{"compound": "Sn2FeNbO6", "space_group": "P4/mmm", "method": "MACE-MPA-0 (machine-learned potential)", "unit-cell volume [Å³]": 132.0, "number of atoms in the cell": 10}
{"compound": "vanadium", "space_group": "Im-3m", "method": "PBE", "volume of the conventional unit cell [Å³]": 27.06, "number of atoms in the cell": 2}
{"compound": "Te4TiZn2", "space_group": "P3", "method": "r²SCAN+rVV10", "unit-cell volume (77 atoms) [Å³]": 2211, "volume per atom [Å³]": 28.72}
{"compound": "InSbSe3", "space_group": "Cmc21", "method": "r²SCAN+D3(BJ)", "volume of the conventional unit cell (Z = 4) [Å³]": 533.4, "volume per atom [Å³]": 26.67}